Computed values

- K2CuMnCl5 (space group Cmc21): r2SCAN+U+rVV10 average net Bader charge per K atom 0.85 e, average net Bader charge per Cu atom 0.61 e, average net Bader charge per Mn atom 1.45 e, average net Bader charge per Cl atom -0.76 e
- Ca2Sb2O7 (space group Fd-3m), electrons: HSE06 with spin–orbit coupling (S²σ/τ)_max at room temperature 2.3 ×10¹⁰ W/(m K² s), (S²σ/τ)_max at T = 600 K 6.3 ×10¹⁰ W/(m K² s), (S²σ/τ)_max at T = 900 K 11 ×10¹⁰ W/(m K² s)
- RbLuNiO3 (space group Cmcm): r2SCAN+U zz component of the Rb electric-field-gradient tensor in its principal axis system 7.85 ×10²¹ V/m², asymmetry parameter of the electric field gradient at Rb 0.48, size of the Rb NMR quadrupolar coupling C_Q 25.3 MHz, highest nuclear quadrupole resonance frequency of rubidium 13.1 MHz, zz component of the Lu electric-field-gradient tensor in its principal axis system 17.8 ×10²¹ V/m², asymmetry parameter of the electric field gradient at Lu 0.84
- Tl₂CuCoF₆ (space group I4/mmm): r2SCAN+U hull distance 18 meV atom⁻¹, D_calc 7.62 g cm⁻³, E_form (SOC) -2.009 eV atom⁻¹
- LiAl2O4H (space group R-3m): DFT (r2SCAN) D_calc 3.30 g cm⁻³, signed distance to the hull of all other phases (positive above) 63 meV atom⁻¹, crystal binding energy relative to isolated atoms 5.48 eV atom⁻¹
- V11Ir (space group Immm): DFT (r2SCAN) V/N 13.2 Å^3/atom
- Nb4InC2Sb (space group P-6m2): DFT (r2SCAN) rigidity modulus 97.5 GPa, tensile modulus 246 GPa, Poisson's ratio ν 0.26, D_calc 8.26 g cm⁻³, bulk modulus 171 GPa, universal anisotropy factor A_U 0.11
- Ca₂MgZn₃In₄ (space group P4̄m2): DFT (r2SCAN) ρλ along the worst axis 26.8 ×10⁻¹⁶ Ω m²
- CuMnPdO4 (space group Imma): r2SCAN with spin–orbit coupling orbital moment μ_L of Mn for b-axis magnetisation -0.002 μB
- La₄CuZn₃ (space group P4/mmm): DFT (r2SCAN) theoretical VBM–CBM gap 0.00 eV
- Cs₂BaAs₂O₆ (space group C2/m): DFT (r2SCAN) V/N 21.1 Å^3/atom
- Ba5SnBi2 (space group Pnma): r2SCAN+rVV10 hole effective mass along a 1.0 m_e, effective hole mass parallel to b 1.4 m_e, hole mass parallel to the c-axis 2.5 m_e